First-principles data

tetragonal Ti4Pt4GeSi3 in #121
functional: GGA-PBEsol
lowest optical phonon at the zone centre (negative if imaginary): 109.3 cm⁻¹